PtRhSnO6 [P42nm] was studied in DFT-r2SCAN, where its Rh–O nearest-neighbor distance equals 1.97 Å, its Pt–O nearest-neighbor distance equals 1.99 Å and its Sn–O nearest-neighbor distance equals 2.03 Å.
MnH10C8O12 [P-1] was studied in r2SCAN+U+rVV10, where its H–O nearest-neighbor distance equals 0.98 Å, its C–O nearest-neighbor distance equals 1.24 Å and its Mn–O nearest-neighbor distance equals 2.14 Å.